r2SCAN meta-GGA run on AgGa2Li (Fm-3m) finished: conventional cell volume (16 atoms) = 257.1 Å³
DFT-LDA run on C2CoFeO6 (R-3) finished: unit cell volume (hexagonal axes, 30 atoms) = 262.8 Å³, volume per atom = 8.759 Å³